When Gd₂MnC₂Br (Amm2) is calculated with r2SCAN+rVV10, the unit cell volume (Z = 2) is 218.5 Å³.
We ran DFT-r2SCAN on TaFe₄Al₈ (I4/mmm) and found that its cell volume V (26 atoms) is 355.9 Å³.
When Sn2TeSe6 (P-31m) is calculated with r2SCAN+D3(BJ), the conventional cell volume (Z = 1) is 242.2 Å³.
When Na2CdBrCl3 (Amm2) is calculated with DFT (LDA), the conventional cell volume is 330.1 Å³ and the number of formula units Z is 2.
We ran DFT-r2SCAN on HfNiP (P-6m2) and found that its unit-cell volume is 42.99 Å³ and its number of formula units Z is 1.
We ran DFT-r2SCAN on Zr₃CdC₂ (P6₃/mmc) and found that its conventional cell volume (Z = 2) is 199.8 Å³.
We ran r2SCAN+rVV10 on GeN (P63/mmc) and found that its unit cell volume (8 atoms) is 104.8 Å³.
We ran MS1 on Nb₂C (Pnnm) and found that its volume of the unit cell (Z = 2) is 83.35 Å³ and its volume per atom is 13.89 Å³.